We ran r2SCAN+rVV10 on Nb₃Ge(100) grown on NdGa₂(0001), fit 2 and found that its interface separation energy is 3.19 J/m², its closest atomic contact across the interface is 2.61 Å and its contact potential across the interface is -0.710 eV.

When Pnnm NiSb2(010) on Pnma BaCu2Se2(001) is calculated with r2SCAN+rVV10 (remark: this method failed a lab check: work of separation), the interface separation energy is 1.17 J/m².

We ran r2SCAN+rVV10 on Ni₃Sn₄(001) grown on SrNb₂O₆(011) (remark: this method failed a lab check: work of separation) and found that its interface separation energy is 0.71 J/m².

When Fm-3m Cu(111) on Pnma Ni2Ge(101), fit 3 is calculated with r2SCAN+rVV10, the interface separation energy is 3.05 J/m², the closest atomic contact across the interface is 2.32 Å and the contact potential across the interface is 0.0858 eV.

When Pm-3m NiAl(110) on Pm-3m LaSn3(110) is calculated with r2SCAN+rVV10, the interface separation energy is 1.66 J/m², the closest atomic contact across the interface is 2.66 Å and the contact potential across the interface is 1.49 eV.

We ran r2SCAN+rVV10 on ZnO(11-20) grown on GaP(100) and found that its interface separation energy is 1.57 J/m², its closest atomic contact across the interface is 1.89 Å and its interface dipole barrier is 0.411 eV.

When RuO₂(101) grown on SrZnF₄(101) is calculated with r2SCAN+rVV10 (remark: this method failed a lab check: work of separation), the interface separation energy is 0.94 J/m².

We ran r2SCAN+rVV10 on the NbB(010)/RuAl(110) interface and found that its work of interfacial separation per unit area is 4.55 J/m², its work of adhesion (capped at twice the metal surface energy) is 4.55 J/m², its wetting angle is 47 degrees and its interface spacing is 2.24 Å.

We ran r2SCAN+rVV10 on Cu(100) grown on Lu₂Ti₂O₇(100) (remark: this method failed a lab check: work of separation) and found that its interface separation energy is 0.891 J/m².

When Pd(110) grown on CdTe(110) is calculated with r2SCAN+rVV10 (remark: this method failed a lab check: work of separation), the interface separation energy is 2.30 J/m².

When MoSe₂(0001) grown on AlSb(111)B is calculated with r2SCAN+rVV10, the interface separation energy is 0.26 J/m², the closest atomic contact across the interface is 3.71 Å and the interface dipole barrier is -0.13 eV.

When CaMnO₃(010) grown on NaNO₃(10-11) is calculated with r2SCAN+rVV10, the interface separation energy is 0.75 J/m², the closest atomic contact across the interface is 1.98 Å and the interface dipole barrier is 1.09 eV.

When hexagonal MoS₂(0001) grown on CaTe(100) is calculated with r2SCAN+rVV10, the interface separation energy is 0.320 J/m², the closest atomic contact across the interface is 3.49 Å and the interface dipole barrier is 0.149 eV.

We ran r2SCAN+rVV10 on CaZrO₃(010) grown on GaP(110) and found that its interface separation energy is 1.14 J/m², its closest atomic contact across the interface is 1.98 Å and its interface dipole barrier is -1.79 eV.

When P63/mmc NbSe2(0001) on P63/mmc Ti2AlN(0001), fit 3 is calculated with r2SCAN+rVV10, the interface separation energy is 2.93 J/m², the closest atomic contact across the interface is 2.45 Å and the contact potential across the interface is 0.827 eV.

When Pd(100) grown on InGaN₂(010) [wurtzite (10-10)], fit 2 is calculated with r2SCAN+rVV10 (remark: this method failed a lab check: work of separation), the interface separation energy is 2.91 J/m².

When AlN(11-20) grown on LiZnN(110) is calculated with r2SCAN+rVV10, the interface separation energy is 1.37 J/m², the closest atomic contact across the interface is 1.91 Å and the interface dipole barrier is 0.747 eV.

We ran r2SCAN+rVV10 on RbBr(100) grown on YN(100) and found that its interface separation energy is 0.312 J/m², its closest atomic contact across the interface is 3.29 Å and its interface dipole barrier is -1.05 eV.

When In(001) grown on Nb₅Te₄(110) is calculated with r2SCAN+rVV10, the interface separation energy is 0.680 J/m², the closest atomic contact across the interface is 2.94 Å and the contact potential across the interface is 0.0173 eV.

We ran r2SCAN+rVV10 on ZrN(100) grown on Lu₂O₃(100) (remark: this method failed a lab check: work of separation) and found that its interface separation energy is 1.40 J/m².

We ran r2SCAN+rVV10 on I4/mmm In(110) on Pnma NiSi(011), fit 4 and found that its interface separation energy is 1.86 J/m², its closest atomic contact across the interface is 2.62 Å and its contact potential across the interface is -0.648 eV.

We ran r2SCAN+rVV10 on TeO₃(01-12) grown on rhombohedral Al₂O₃(01-12) and found that its interface separation energy is 2.05 J/m², its closest atomic contact across the interface is 1.71 Å and its interface dipole barrier is 3.00 eV.

When Fm-3m HfN(100) on P4/mmm FeNi(001) is calculated with r2SCAN+rVV10, the interface separation energy is 3.35 J/m², the closest atomic contact across the interface is 2.15 Å and the contact potential across the interface is -2.25 eV.

We ran r2SCAN+rVV10 on P63mc ZnO(10-10) on C2/m BaBiO3(20-1) and found that its interface separation energy is 1.45 J/m², its closest atomic contact across the interface is 1.92 Å and its interface dipole barrier is 1.95 eV.